Within r2SCAN+SOC, φ-AgIn2 (I4/mcm) is found to have a volume of the unit cell (Z = 4) of 268.8 Å³.

Within r²SCAN, RbPO3 (rubidium metaphosphate) (Cmcm) is found to have a volume of the unit cell (40 atoms) of 633.6 Å³ and a volume per atom of 15.84 Å³.

Within r2SCAN+rVV10, Ba3HfO5 (P4/mmm) is found to have a volume of the unit cell (Z = 1) of 159.8 Å³.

Cd2Zn8Se3S5Te2 (C2) was studied in r²SCAN, where its volume of the unit cell equals 930.7 Å³ and its number of formula units Z equals 2.

BaCuGaP2 (Imma) was studied in r²SCAN, where its volume of the unit cell (40 atoms) equals 826.4 Å³ and its volume per atom equals 20.66 Å³.

Within r²SCAN, TiMoCN (P-3m1) is found to have a volume of the unit cell (8 atoms) of 82.25 Å³.

Within GGA-PBE, CdHgSe2 (P-4m2) is found to have a volume of the unit cell of 120.8 Å³ and a number of formula units Z of 1.

Zr2Pt2BeSi (Pmc21) was studied in r²SCAN, where its volume of the unit cell (12 atoms) equals 188.9 Å³.

Within GGA-PBE, bcc titanium is found to have a volume of the unit cell of 34.31 Å³ and a number of atoms in the cell of 2.

Within GGA-PBEsol, In5GaAs6 (P31m) is found to have a volume of the unit cell of 326.2 Å³, a number of atoms in the cell of 12 and a volume per atom of 27.18 Å³.

Within r2SCAN+rVV10, Tl2PuTeSe4 (P2/m) is found to have a volume of the unit cell (8 atoms) of 248.1 Å³.

Within r2SCAN+U, NaPu2Br6 (R3) is found to have a volume of the unit cell (hexagonal axes) of 982.0 Å³ and a number of formula units Z of 3.